Computed values

CaZnOSe (P63mc), electrons / r2SCAN+SOC / highest power factor over relaxation time (300 K) 2.0 ×10¹⁰ W/(m K² s) / highest power factor over relaxation time (600 K) 5.3 ×10¹⁰ W/(m K² s) / highest power factor over relaxation time (900 K) 9.6 ×10¹⁰ W/(m K² s)